DFT results

Within r2SCAN+rVV10, Sc₄CI₅ (C2/m) is found to have a largest principal plasma frequency of 2.51 eV and a plasma frequency anisotropy ωp,max/ωp,mid of 2.7.